Compound  Space group  Case  Functional  Remark  Result
VAgO3  #11  -  r²SCAN  -  specific isochoric heat capacity cv at T = 298 K 0.465 J/g·K
BiCa4Te2Br  #139  -  GAM  doubtful  electron effective mass m* 0.39 m₀
MnIr2  Cm  (100) surface, ending in Ir over Mn  r²SCAN  -  work function 4.8 eV
TbMnSb2  P4/nmm  -1.2% biaxial strain in the (001) plane  r²SCAN  -  atomic volume 24 Å³ per atom